With r²SCAN+rVV10, we obtain for SnBaTl₂Se₄ [I4̄2m, #121] a unit-cell volume of 481.3 Å³ and a number of atoms in the cell of 16.

Calculations on ScTi$_2$B$_6$ [R$\bar{3}$m, #166] with DFT (PBE) yield a unit cell volume (hexagonal axes) of 243.7 Å³, a number of atoms in the cell of 27 and a volume per atom of 9.027 Å³.

Calculations on Co$_2$NiGe$_2$ [R3m, #160] with hybrid DFT (HSE06) yield a unit cell volume (hexagonal axes) of 174.9 Å³ and a number of atoms in the cell of 15.

With DFT (r2SCAN), we obtain for NbMnGa [P6$_3$/mmc, #194] (remark: doubtful) a unit cell volume (6 atoms) of 92.51 Å³.

Calculations on MgScInS4 [P-4m2] with r²SCAN+rVV10 yield a unit cell volume (Z = 4) of 611.8 Å³.

With SevenNet-0 (machine-learned potential), we obtain for SrSc$_2$Te$_4$ [P2/m, #10] a unit-cell volume of 239.9 Å³ and a number of formula units Z of 1.

Calculations on WAg$_3$ [I4/mmm, #139] with EAM (force field) (remark: doubtful: it relaxed to a cell whose proportions differ from the given one's by over 8%) yield a cell volume V of 137.9 Å³ and a number of formula units Z of 2.

Calculations on TiAl$_2$ [P2$_1$/m, #11] with SevenNet-0 (machine-learned potential) yield a unit-cell volume of 96.37 Å³, a number of formula units Z of 2 and a volume per atom of 16.06 Å³.